DFT results

* IrPd (P6̄m2): DFT-PBEsol lowest optical-branch frequency at the BZ center (negative for an imaginary mode) 114.3 cm-1, direction-averaged CLTE at room temperature 8.515 ppm/°C, linear thermal expansivity normal to the c-axis at room temperature 6.143 ppm/°C, linear thermal expansivity along c at room temperature 13.26 ppm/°C, Grüneisen parameter at room temperature 2.564, isobaric heat capacity at room temperature 51.14 J/(mol K)
* ScTe (P6̄m2): DFT-PBEsol lowest optical-branch frequency at the BZ center (negative for an imaginary mode) 206.4 cm-1, direction-averaged CLTE at room temperature 12.38 ppm/°C, linear thermal expansivity normal to the c-axis at room temperature 13.43 ppm/°C, linear thermal expansivity along c at room temperature 10.30 ppm/°C, Grüneisen parameter at room temperature 1.536, isobaric heat capacity at room temperature 50.08 J/(mol K)
* AlO₆Sc₂Y (R3̄): DFT-PBEsol lowest optical-branch frequency at the BZ center (negative for an imaginary mode) 149.9 cm-1, average electronic part of the relative permittivity 4.264, direction-averaged CLTE at room temperature 5.670 ppm/°C, Grüneisen parameter at room temperature 0.955, isobaric heat capacity at room temperature 190.3 J/(mol K), absolute entropy at 298.15 K 163.1 J/(mol K)
* PdPtSr₂ (Fm3̄m): PET-OMAD-S (machine-learned potential) lowest optical-branch frequency at the BZ center (negative for an imaginary mode) 58.92 cm-1, direction-averaged CLTE at room temperature 17.96 ppm/°C, Grüneisen parameter at room temperature 1.715, isobaric heat capacity at room temperature 100.80 J/(mol K), absolute entropy at 298.15 K 197.84 J/(mol K)
* Al₄As₄InSb (Imm2): PET-OMAD-S (machine-learned potential) lowest optical-branch frequency at the BZ center (negative for an imaginary mode) 49.14 cm-1, direction-averaged CLTE at room temperature 2.826 ppm/°C, Grüneisen parameter at room temperature 0.342, isobaric heat capacity at room temperature 226.7 J/(mol K), absolute entropy at 298.15 K 324.6 J/(mol K)
* MgSnSb2 (I-42d): DFT (r2SCAN) lowest optical-branch frequency at the BZ center (negative for an imaginary mode) 45.86 cm-1, direction-averaged CLTE at room temperature 4.098 ppm/°C, Grüneisen parameter at room temperature 0.443, isobaric heat capacity at room temperature 95.16 J/(mol K), absolute entropy at 298.15 K 161.28 J/(mol K)
* N₃Sc₂Y (Pmmn): DFT (r2SCAN) lowest optical-branch frequency at the BZ center (negative for an imaginary mode) 126.0 cm-1, direction-averaged CLTE at room temperature 8.340 ppm/°C, Grüneisen parameter at room temperature 1.871, isobaric heat capacity at room temperature 119.46 J/(mol K), absolute entropy at 298.15 K 106.98 J/(mol K)
* AgCu2Pt (P-6m2): DFT (r2SCAN) lowest optical-branch frequency at the BZ center (negative for an imaginary mode) 51.74 cm-1, direction-averaged CLTE at room temperature 14.62 ppm/°C, linear thermal expansivity normal to the c-axis at room temperature 13.36 ppm/°C, linear thermal expansivity along c at room temperature 17.13 ppm/°C, Grüneisen parameter at room temperature 2.511, isobaric heat capacity at room temperature 100.20 J/(mol K)
* Sc2SbTe (P4/mmm): DFT-PBEsol lowest optical-branch frequency at the BZ center (negative for an imaginary mode) 45.29 cm-1, direction-averaged CLTE at room temperature 12.91 ppm/°C, linear thermal expansivity normal to the c-axis at room temperature 13.25 ppm/°C, linear thermal expansivity along c at room temperature 12.24 ppm/°C, Grüneisen parameter at room temperature 1.697, isobaric heat capacity at room temperature 98.56 J/(mol K)
* cubic perovskite BaNbO₃ (Pm3̄m), pressurized to 10 GPa: DFT-PBEsol lowest optical-branch frequency at the BZ center (negative for an imaginary mode) 150.2 cm-1, direction-averaged CLTE at room temperature 4.876 ppm/°C, Grüneisen parameter at room temperature 1.330, isobaric heat capacity at room temperature 99.90 J/(mol K), absolute entropy at 298.15 K 102.85 J/(mol K)
* CuPt-ordered GaP₀.₅As₀.₅: DFT (r2SCAN) lowest optical-branch frequency at the BZ center (negative for an imaginary mode) 74.37 cm-1, direction-averaged CLTE at room temperature 5.988 ppm/°C, linear thermal expansivity normal to the c-axis at room temperature 6.008 ppm/°C, linear thermal expansivity along c at room temperature 5.949 ppm/°C, Grüneisen parameter at room temperature 0.825, isobaric heat capacity at room temperature 45.18 J/(mol K) [lab value: GaP0.5As0.5 (alloy, F-43m): linear thermal expansion coefficient 5.91 10⁻⁶/K (lattice constant measurements)]
* AsBiCaMg₂ (P3m1): PET-OMAD-S (machine-learned potential) lowest optical-branch frequency at the BZ center (negative for an imaginary mode) 81.56 cm-1, direction-averaged CLTE at room temperature 17.44 ppm/°C, linear thermal expansivity normal to the c-axis at room temperature 14.46 ppm/°C, linear thermal expansivity along c at room temperature 23.40 ppm/°C, Grüneisen parameter at room temperature 1.443, isobaric heat capacity at room temperature 120.80 J/(mol K)
* GeNiTi (Pnma): DFT (r2SCAN) lowest optical-branch frequency at the BZ center (negative for an imaginary mode) 112.3 cm-1, direction-averaged CLTE at room temperature 9.249 ppm/°C, Grüneisen parameter at room temperature 1.724, isobaric heat capacity at room temperature 69.09 J/(mol K), absolute entropy at 298.15 K 80.31 J/(mol K)
* Ag₂GaInS₄ (I4̄): DFT-PBEsol lowest optical-branch frequency at the BZ center (negative for an imaginary mode) 32.32 cm-1, direction-averaged CLTE at room temperature 4.282 ppm/°C, Grüneisen parameter at room temperature 0.509, isobaric heat capacity at room temperature 183.76 J/(mol K), absolute entropy at 298.15 K 284.88 J/(mol K)
* AsCdInS (R3m): DFT-PBEsol lowest optical-branch frequency at the BZ center (negative for an imaginary mode) 40.98 cm-1, direction-averaged CLTE at room temperature 5.760 ppm/°C, Grüneisen parameter at room temperature 0.675, isobaric heat capacity at room temperature 94.40 J/(mol K), absolute entropy at 298.15 K 150.48 J/(mol K)
* FeB-type SiZr: DFT (r2SCAN) lowest optical-branch frequency at the BZ center (negative for an imaginary mode) 151.0 cm-1, direction-averaged CLTE at room temperature 7.304 ppm/°C, Grüneisen parameter at room temperature 1.575, isobaric heat capacity at room temperature 44.50 J/(mol K), absolute entropy at 298.15 K 47.26 J/(mol K) [lab value: SiZr (phase not stated): linear thermal expansion coefficient 8.3 10⁻⁶/K]
* InGa2SbAs2 (Cm): DFT-PBEsol lowest optical-branch frequency at the BZ center (negative for an imaginary mode) 53.26 cm-1, direction-averaged CLTE at room temperature 5.630 ppm/°C, Grüneisen parameter at room temperature 0.656, isobaric heat capacity at room temperature 142.26 J/(mol K), absolute entropy at 298.15 K 224.88 J/(mol K)
* pyrite-type NiS₂: PET-OMAD-S (machine-learned potential) lowest optical-branch frequency at the BZ center (negative for an imaginary mode) 126.8 cm-1, direction-averaged CLTE at room temperature 12.27 ppm/°C, Grüneisen parameter at room temperature 1.513, isobaric heat capacity at room temperature 68.43 J/(mol K), absolute entropy at 298.15 K 77.91 J/(mol K) [lab value: heat capacity 70.6 J/(mol K) (298 K), standard entropy 72 J/(mol K) (298 K)]
* Al₂As₃In₂P (P4̄m2): DFT-PBEsol lowest optical-branch frequency at the BZ center (negative for an imaginary mode) 54.89 cm-1, direction-averaged CLTE at room temperature 4.402 ppm/°C, Grüneisen parameter at room temperature 0.576, isobaric heat capacity at room temperature 181.84 J/(mol K), absolute entropy at 298.15 K 253.36 J/(mol K)
* InBiTe2 (R3m): DFT (r2SCAN) lowest optical-branch frequency at the BZ center (negative for an imaginary mode) 48.34 cm-1, direction-averaged CLTE at room temperature 12.13 ppm/°C, Grüneisen parameter at room temperature 0.621, isobaric heat capacity at room temperature 99.36 J/(mol K), absolute entropy at 298.15 K 216.48 J/(mol K)
* Ba₂O₆SnZr (I4/m): PET-OMAD-S (machine-learned potential) lowest optical-branch frequency at the BZ center (negative for an imaginary mode) 41.73 cm-1, direction-averaged CLTE at room temperature 8.853 ppm/°C, linear thermal expansivity normal to the c-axis at room temperature 8.683 ppm/°C, linear thermal expansivity along c at room temperature 9.192 ppm/°C, Grüneisen parameter at room temperature 1.666, isobaric heat capacity at room temperature 211.2 J/(mol K)
* AlN₂Y (C2/m): DFT (r2SCAN) lowest optical-branch frequency at the BZ center (negative for an imaginary mode) 157.3 cm-1, direction-averaged CLTE at room temperature 4.609 ppm/°C, Grüneisen parameter at room temperature 0.839, isobaric heat capacity at room temperature 72.28 J/(mol K), absolute entropy at 298.15 K 64.92 J/(mol K)
* α-NaFeO2-type SrHfN2 (R-3m): DFT-PBEsol lowest optical-branch frequency at the BZ center (negative for an imaginary mode) 98.58 cm-1, direction-averaged CLTE at room temperature 9.229 ppm/°C, linear thermal expansivity normal to the c-axis at room temperature 9.649 ppm/°C, linear thermal expansivity along c at room temperature 8.388 ppm/°C, Grüneisen parameter at room temperature 1.920, isobaric heat capacity at room temperature 83.60 J/(mol K)
* delafossite AgAlO2 (R-3m), at 12 GPa: DFT (r2SCAN) lowest optical-branch frequency at the BZ center (negative for an imaginary mode) 87.51 cm-1, linear thermal expansivity normal to the c-axis at room temperature 6.168 ppm/°C, isobaric heat capacity at room temperature 69.76 J/(mol K), absolute entropy at 298.15 K 64.56 J/(mol K)